CuMgAs₂O₇ [P2₁/c] was studied in r2SCAN, where its rms displacement along one axis at 0 K (Cu) equals 0.043 Å, its rms displacement along one axis at 0 K (Mg) equals 0.052 Å, its rms displacement along one axis at 0 K (As) equals 0.035 Å and its rms displacement along one axis at 0 K (O) equals 0.061 Å. Within r2SCAN, CeMgNi₄ [F4̄3m] is found to have a rms displacement along one axis at 0 K (Ce) of 0.035 Å, a rms displacement along one axis at 0 K (Mg) of 0.058 Å and a rms displacement along one axis at 0 K (Ni) of 0.043 Å. rubidium metatitanate [Cmce] was studied in r2SCAN, where its rms displacement along one axis at 0 K (Rb) equals 0.052 Å, its rms displacement along one axis at 0 K (Ti) equals 0.043 Å and its rms displacement along one axis at 0 K (O) equals 0.070 Å. Within r2SCAN, Mn₃Pd₅ [Cmmm] is found to have a rms displacement along one axis at 0 K (Mn) of 0.044 Å and a rms displacement along one axis at 0 K (Pd) of 0.036 Å. Within r2SCAN, Y₂Ag₂SeS₃ [Cm] is found to have a rms displacement along one axis at 0 K (Ag) of 0.052 Å, a rms displacement along one axis at 0 K (Y) of 0.041 Å, a rms displacement along one axis at 0 K (Se) of 0.043 Å and a rms displacement along one axis at 0 K (S) of 0.052 Å. LaRu₃B₂ [P6/mmm] was studied in r2SCAN, where its rms displacement along one axis at 0 K (La) equals 0.041 Å, its rms displacement along one axis at 0 K (Ru) equals 0.034 Å and its rms displacement along one axis at 0 K (B) equals 0.061 Å. La₃Ta₂N₆ [I4/mmm] was studied in r2SCAN, where its rms displacement along one axis at 0 K (La) equals 0.034 Å, its rms displacement along one axis at 0 K (Ta) equals 0.026 Å and its rms displacement along one axis at 0 K (N) equals 0.061 Å. Within r2SCAN, Rb₃(CO₃)F [R3̄c] is found to have a rms displacement along one axis at 0 K (Rb) of 0.055 Å, a rms displacement along one axis at 0 K (C) of 0.062 Å, a rms displacement along one axis at 0 K (O) of 0.079 Å and a rms displacement along one axis at 0 K (F) of 0.070 Å.